DFT results

Crystal; Functional; Result
Fddd TiSi2(010) on C2/c Li3TaO4(001); r2SCAN+rVV10; "d_min (film–substrate) 1.91 Å; interfacial dipole shift 1.28 eV"
Fm-3m BaSe(100) covered by P4/nmm InBi(001); r2SCAN+rVV10; "d_min (film–substrate) 3.51 Å; interfacial dipole shift 0.625 eV"
Pca21 ZrO2(100) covered by P213 PdGa(100); r2SCAN+rVV10; "d_min (film–substrate) 1.95 Å; interfacial dipole shift 0.543 eV"
I4/mcm SrS2(001) covered by Pm-3m NbIr3(100); r2SCAN+rVV10; "d_min (film–substrate) 2.33 Å; interfacial dipole shift 0.11 eV"
P-4m2 InGaP2(100) [zincblende (110)] covered by I4/mmm Y2BiO2(103); r2SCAN+rVV10; "d_min (film–substrate) 2.25 Å; interfacial dipole shift -1.24 eV"
R-3m Bi2Te3(0001) covered by I41/amd WB(001); r2SCAN+rVV10; d_min (film–substrate) 2.60 Å
Pm-3m LaZn(100) on F-43m TiNiSn(100); r2SCAN+rVV10; "d_min (film–substrate) 2.33 Å; interfacial dipole shift 0.09 eV"
Im-3m Ta(110) on I-42d ZnSiAs2(101); r2SCAN+rVV10; "d_min (film–substrate) 2.53 Å; interfacial dipole shift 0.416 eV"
P63/mmc BN(0001) covered by Cmcm Pd3S(001); r2SCAN+rVV10; "d_min (film–substrate) 2.35 Å; interfacial dipole shift 0.42 eV"
Cmc21 BaZnF4(010) covered by Pm-3m RuAl(110); r2SCAN+rVV10; "d_min (film–substrate) 1.99 Å; interfacial dipole shift 1.19 eV"
Fm-3m BaO(100) covered by P42/nmc Nb4O5(100); r2SCAN+rVV10; d_min (film–substrate) 1.94 Å
I4/mmm Ca4P2O(001) covered by Fm-3m Au(100); r2SCAN+rVV10; "d_min (film–substrate) 2.55 Å; interfacial dipole shift 2.41 eV"